DFT results

Compound  Symmetry  System  Method  Superconducting temperature with 0.05 holes per atom in r2SCAN [K]  Superconducting temperature by anisotropic theory with 0.05 holes per atom in r2SCAN [K]  Electron-phonon coupling λ with 0.05 holes per atom in r2SCAN  Logarithmic mean energy of the phonons that couple with 0.05 holes per atom in r2SCAN [meV]
K3CuSn4  Pmmn  carriers: holes, per-atom: 0.05  r2SCAN meta-GGA  4.7  4.8  1.00  5.8